Simulation summary

MgHfO3 in R3c | Boltzmann equation in r2SCAN | relative coherence contribution to the lattice thermal conductivity at 600 K (BTE, r2SCAN): 9.00 % | anisotropy factor κ_lat(max)/κ_lat(min) at T = 600 K from the BTE with the r2SCAN meta-GGA: 1.16 | r2SCAN BTE phonon thermal conductivity κph in the direction of poorest heat conduction at 600 K: 5.16 W m-1 K-1 | ⟨Γ/ω⟩ (phonon BTE, r2SCAN, 600 K): 3.20 % | mean phonon thermal conductivity at 600 K calculated with the r2SCAN functional: 5.43 W m-1 K-1